{"formula": "Gd3SiI3", "sg": "I4132", "xc": "r2SCAN+rVV10", "total magnetic moment [μB per formula unit]": 0.2}
{"formula": "Zn4CoO5 (zinc cobalt oxide)", "sg": "No. 156", "xc": "r2SCAN+U", "net magnetic moment [μB per formula unit]": 0.00}
{"formula": "Sr3Co2Ni4P6 (strontium cobalt nickel phosphide)", "sg": "No. 71", "xc": "r²SCAN", "total spin moment per formula unit [μB]": 0.00}
{"formula": "D023-ZrGa3", "xc": "r²SCAN", "net magnetic moment per f.u. [μ_B]": 0.00}
{"formula": "Mn2C (manganese carbide)", "sg": "No. 140", "xc": "HSE", "remark": "doubtful: it relaxed to a cell whose proportions differ from the given one's by over 8%; another spin order may be lower", "total spin moment [μB per formula unit]": 6.94}
{"formula": "Ni2SbPS6", "sg": "P31m", "xc": "LDA", "remark": "another spin order may be lower", "net magnetic moment [μB/formula unit]": 1.04}
{"formula": "Li4MoO5 (lithium molybdenum oxide)", "sg": "No. 2", "xc": "r2SCAN+U", "net magnetic moment [μB per formula unit]": 0.00}
{"formula": "MnCo2Sn", "sg": "Fm-3m", "xc": "r2SCAN-L", "magnetic moment [μB/formula unit]": 5.03}